Computed values

When LiCuO (space group I4/mmm) is calculated with DFT (r2SCAN), the electron Fröhlich coupling constant α is 0.64, the large electron polaron binding energy is 43.4 meV, the Fröhlich polaron mass for electrons is 0.684 m0, the Fröhlich hole–LO-phonon coupling constant α is 1.41 and the large-polaron binding energy Ep (holes) is 96.6 meV.
We ran DFT (r2SCAN) on CdLi4O3 (space group R-3m, No. 166) and found that its electron Fröhlich coupling constant α is 2.16, its large electron polaron binding energy is 157.2 meV, its Fröhlich polaron mass for electrons is 0.940 m0, its Fröhlich hole–LO-phonon coupling constant α is 3.97, its large-polaron binding energy Ep (holes) is 300.5 meV and its high-frequency dielectric constant ε∞ used in the polaron model is 3.42.